1. Zr3Sn–a-ZrO2 interface: r2SCAN with HSE06 band edges (remark: a learned potential made the glass; doubtful) hole barrier 4.27 eV
2. Cs3TlF4 (R3m, #160): RS-DDH theoretical smallest direct gap 7.527 eV
3. Y6MnSn2S14 (P3, #143): DFT-r2SCAN gap slope with pressure 8.1 meV/GPa, theoretical gap slope with log volume -0.52 eV, theoretical least direct gap slope with log volume -0.49 eV, log moment slope with log volume 0.01, hydrostatic bulk modulus 64.2 GPa
4. LaMoN2 (P4/mmm): DFT-PBEsol (remark: doubtful: it relaxed to a cell whose proportions differ from the given one's by over 8%) elastic Debye temperature 544.4 K
5. ScZrAu (Cmcm, #63): DFT-r2SCAN states at the Fermi level 0.83 per eV per atom
6. Al3AsSe3 (Cm, #8): r2SCAN and r2SCAN+rVV10 largest Pockels coefficient 1.77 pm/V, largest n3r 26.4 pm/V, largest n3r over the permittivity along the field 3.01 pm/V
7. Ag2Au9In (P4/mmm, #123): DFT-r2SCAN states at the Fermi level 0.28 per eV per atom
8. KInP2O7 (P21/c): DFT-r2SCAN rms displacement at 298 K (K, a) 0.148 Å, rms displacement at 298 K (K, b) 0.173 Å, rms displacement at 298 K (K, c) 0.139 Å, rms displacement at 298 K (In, a) 0.080 Å, rms displacement at 298 K (In, b) 0.071 Å, rms displacement at 298 K (In, c) 0.086 Å
9. zinc gallate spinel, oxygen diffusion via vacancies, ion charge: -2, path: the easiest: HSE06 on a learned potential's paths migration barrier 1.26 eV
10. Cs2Au2TiTe4 (P4_2/mcm, #132): r2SCAN+rVV10 magnetic moment 0.0 μB per atom
11. cubic yttria (Ia-3, #206), (Ca_{Y} + Si_{Y}) complex: PBE0 (remark: the host may rearrange around Ca_Y–Si_Y(+2)) binding energy (positive if they attract) (Ca_Y(0) + Si_Y(+2) → Ca_Y–Si_Y(+2)) 0.92 eV
12. Mg2FeAsO6 (R3, #146): r2SCAN+U mean spins with what they induce (Fe) 5 μB
13. Sr2BiScO6 (P2_1/c, #14), electrons in the conduction band: HSE06 + SOC highest power factor over relaxation time (300 K) 9.2 ×10¹⁰ W/(m K² s), highest power factor over relaxation time (600 K) 28 ×10¹⁰ W/(m K² s), highest power factor over relaxation time (900 K) 48 ×10¹⁰ W/(m K² s)
14. LaY2Au (Pnma, #62): DFT-r2SCAN nearest neighbours (Y–Au) 2.92 Å, nearest neighbours (La–Au) 3.02 Å
15. Heusler Co2FeGe (Fm-3m, #225): DFT-r2SCAN volume 12 Å³ per atom
16. V14MoAl (P4/mmm, #123): DFT-r2SCAN states at the Fermi level 1.39 per eV per atom